Calculated properties

Formula	Symmetry	Method	Remark	Bulk modulus [GPa]
PuSn2	I4_1/amd	r2SCAN	-	60
Lu2NiSi6	Cmmm	r2SCAN	-	102
MgFeAl4	Pmma	r2SCAN	-	82
Mg8CuAg7Sb8	C2	r²SCAN+rVV10	-	67
W5B21	P6_3/m	BEEF-vdW	-	282
Zr5Se4	I4/m	r2SCAN	-	84
Cs2Na2IrO4	C2/m	r2SCAN	-	48
MnFe5Ge3	P-31m	r2SCAN	-	122
chalcopyrite MgSnAs2	-	r²SCAN+rVV10	-	55
MgCd3Se2Te2	Amm2	PBEsol	-	45
CaLa2ZrAs4	P2/m	r²SCAN+rVV10	-	76
HfTa3B4	Pmm2	r2SCAN	-	271
AuSeO3	P-1	r²SCAN+rVV10	-	32
CsTbCdTe3	Cmcm	r²SCAN+rVV10	-	22
Cu3S2	R-3m	PBEsol	-	32
Na2PbI4	Imma	PBEsol	-	19
HfTi3Al2	P-3m1	r2SCAN	-	120
Ti2WSi6	C222	PBEsol	-	180
C6H16Cl2GeP2	C2/c	r²SCAN+rVV10	-	14
Sn2BO3Br	P321	HSE06	-	35
LaPdSi2	Cmcm	r2SCAN	-	111
K3Na6AsP2	Immm	PET-OMat-S (machine-learned potential)	-	21
YMo6Se8	R-3	r2SCAN	-	80
PuGa3	Pm-3m	r2SCAN	doubtful	87